## cubic platinum(111) on top of rhombohedral La4Ti3O12(0001)
r2SCAN+rVV10 with HSE06 band edges results
remark: this method failed a lab check: a barrier's change between two metals on one substrate
electron Schottky barrier: 1.36 eV
hole Schottky barrier: 3.14 eV